r²SCAN+rVV10 predicts that NaBa3SbS6 [R-3c] has a ⟨V_Bader⟩(Na) of 9.6 Å³, a ⟨V_Bader⟩(Ba) of 26.5 Å³, a ⟨V_Bader⟩(Sb) of 14.7 Å³ and a ⟨V_Bader⟩(S) of 31.6 Å³.

r2SCAN predicts that Y3CO [C2, #5] has a net magnetization of 0.00 Bohr magnetons per atom.

r²SCAN+rVV10 shifted to the HSE06 gap gives Ba3GdLuS6 [R-3c, #167] an ordinary refractive index at 589 nm of 2.37 and an index of refraction along c at a wavelength of 589 nm of 2.53.

HSE06 gives substitutional vanadium on the bismuth site in AgBi2Se3Cl [P2_1/m, #11] (site 2e at 0.53 0.25 0.34) a (+1/0) defect level above the top of the valence band of 0.20 eV, a donor ionization energy (+1/0) of 0.90 eV, an acceptor ionization energy (0/-1) of 0.59 eV and a (0/-1) defect level below the bottom of the conduction band of 0.51 eV.

LDA predicts that Ag2InBiCl6 [R3, #146] (remark: doubtful: it includes the strain energy of another functional's geometry) has a ΔEf of -0.81 eV per atom.

r2SCAN predicts that ScRhAuZn [F-43m, #216] has an imaginary part of the interband dielectric function at 3 eV of 12 and an imaginary part of the interband dielectric function at 5 eV of 7.6.

r²SCAN+U predicts that CuMg2O3 [Immm, #71] has a net magnetization of 0.00 Bohr magnetons per atom.

HSE06 gives a carbon interstitial defect in a-Hf16.67Si16.67O66.67 (mean over sites) (remark: this method missed its lab check; a learned potential made the glass) a vertical (Franck–Condon) -2 → -1 transition level above the VBM of 2.42 eV, an EC − Et, vertical transition -2 → -1 of 3.52 eV, a vertical (Franck–Condon) -3 → -2 transition level above the VBM of 2.46 eV and an EC − Et, vertical transition -3 → -2 of 3.48 eV.

r2SCAN gives ScAsO4 [Cmcm] a phonon free energy Fph(50 K) of 76 meV per atom, a phonon free energy Fph(100 K) of 75 meV per atom, a phonon free energy Fph(200 K) of 67 meV per atom, a phonon free energy Fph(298 K) of 53 meV per atom, a phonon free energy Fph(600 K) of -26 meV per atom and a phonon free energy Fph(1000 K) of -185 meV per atom.

r2SCAN predicts that WCrCoIr [Pmmm, #47] has a G of 134 GPa, an E of 335 GPa, a lateral contraction ratio ν of 0.25, a theoretical density of 15.4 g/cm^3, a bulk modulus under hydrostatic loading of 220 GPa and an elastic anisotropy index Aᵁ of 1.0.

r2SCAN predicts that Ag4TeF10 [I4/m, #87] has an Ag spin moment magnitude (with SOC) of 0.32 Bohr magnetons and a net spin moment μS from a spin-orbit calculation of 1.94 μB per formula unit.

r2SCAN gives Ca3Au8Sb [R3m, #160] a ρλ figure of merit along the worst transport axis of 38.7 ×10⁻¹⁶ Ω m².

r²SCAN+U gives RbUO3 [Pm-3m, #221] a G of 75.5 GPa, a lateral contraction ratio ν of 0.28, a theoretical density of 7.57 g/cm^3, a bulk modulus under hydrostatic loading of 145 GPa, an elastic anisotropy index Aᵁ of 0.57 and a B/G ratio of 1.93.

r2SCAN gives Hf2Au6In [C2/m, #12] a plasma frequency ωp of 3.89 eV, a root mean square (RMS) electron velocity on the Fermi surface of 6.63 ×10⁵ m/s, a product of resistivity and mean free path of 22.9 ×10⁻¹⁶ Ω m², a minimum plasma frequency of 3.14 eV, a largest principal plasma frequency of 4.48 eV and a figure of merit ρλ along the optimal transport axis of 16.9 ×10⁻¹⁶ Ω m².

r²SCAN+U gives Y3Fe2Al3O12 [Ia-3d] an electron DOS effective mass of 28 mₑ, an electron effective density of states (Nc) at 300 K of 3.7e+21 cm^-3, a separation between the lowest conduction band and the next one of the same spin of 0.00 eV, a hole eff. mass of 12 mₑ, a valence-band density-of-states effective mass of 13 mₑ and a 300 K effective density of valence-band states NV of 1.1e+21 cm^-3.

r²SCAN with spin–orbit coupling gives KCuZrS3 [Cmcm, #63] (remark: The undoped crystal's own electrons and holes change the coefficient by 10 μV/K or more up to 10¹⁹ per cm³ at 900 K, and the second set's often at heavier doping and lower temperature too. Those values hang on the gap, and on giving electrons and holes the same relaxation time. r2SCAN usually makes a gap too narrow. HSE06 gives these bands a gap of 1.49 eV) a Seebeck coefficient Sa of the undoped material at 600 K of -88 μV K⁻¹, a Seebeck coefficient Sa of the undoped material at 900 K of -99 μV K⁻¹, a thermoelectric power of the undoped crystal parallel to the b axis at 600 K of -153 μV K⁻¹, a c-axis Seebeck coefficient αc (undoped, T = 600 K) of 718 μV K⁻¹ and a c-axis Seebeck coefficient αc (undoped, T = 900 K) of 523 μV K⁻¹.